## Ca2Ni4PdAs3 in P-4m2
r2SCAN results
C$_{abs}$/V of a small sphere in water (400–700 nm): 25 μm²/μm³
C$_{abs}$/V of a small sphere in water (700–1350 nm): 7.3 μm²/μm³

## BaY$_2$In$_3$ in P4/mmm, #123
r2SCAN results
C$_{abs}$/V of a small sphere in water (400–700 nm): 18 μm²/μm³
C$_{abs}$/V of a small sphere in water (700–1350 nm): 5.2 μm²/μm³

## ZnSnAs$_2$ in R3m, #160
r2SCAN+rVV10 results
C$_{abs}$/V of a small sphere in water (400–700 nm): 6.6 μm²/μm³
C$_{abs}$/V of a small sphere in water (700–1350 nm): 2.4 μm²/μm³

## YPt$_5$Si in P4/mmm, #123
r2SCAN results
C$_{abs}$/V of a small sphere in water (400–700 nm): 9.4 μm²/μm³
C$_{abs}$/V of a small sphere in water (700–1350 nm): 3.8 μm²/μm³

## L12 Cu$_3$Au
r2SCAN results
C$_{abs}$/V of a small sphere in water (400–700 nm): 28 μm²/μm³
C$_{abs}$/V of a small sphere in water (700–1350 nm): 1.6 μm²/μm³

## Sr$_2$Pt$_4$CuP$_3$ in P$\bar{4}$m2, #115
r2SCAN results
C$_{abs}$/V of a small sphere in water (400–700 nm): 20 μm²/μm³
C$_{abs}$/V of a small sphere in water (700–1350 nm): 8.6 μm²/μm³

## Sc3PtGa2AlGe2 in Amm2
r2SCAN results
C$_{abs}$/V of a small sphere in water (400–700 nm): 10 μm²/μm³
C$_{abs}$/V of a small sphere in water (700–1350 nm): 4.3 μm²/μm³

## Hf$_4$PdAl in I422, #97
r2SCAN results
C$_{abs}$/V of a small sphere in water (400–700 nm): 18 μm²/μm³
C$_{abs}$/V of a small sphere in water (700–1350 nm): 4.4 μm²/μm³

## YbZrAs$_2$ in R$\bar{3}$m, #166
r2SCAN results
C$_{abs}$/V of a small sphere in water (400–700 nm): 16 μm²/μm³
C$_{abs}$/V of a small sphere in water (700–1350 nm): 7.9 μm²/μm³

## SrCuAl in C2/m, #12
r2SCAN results
C$_{abs}$/V of a small sphere in water (400–700 nm): 31 μm²/μm³
C$_{abs}$/V of a small sphere in water (700–1350 nm): 5.5 μm²/μm³

## La$_2$RhPtIn$_4$ in Amm2, #38
r2SCAN results
C$_{abs}$/V of a small sphere in water (400–700 nm): 14 μm²/μm³
C$_{abs}$/V of a small sphere in water (700–1350 nm): 5.8 μm²/μm³

## Y$_5$P$_4$Se in Immm, #71
r2SCAN results
C$_{abs}$/V of a small sphere in water (400–700 nm): 9.7 μm²/μm³
C$_{abs}$/V of a small sphere in water (700–1350 nm): 11 μm²/μm³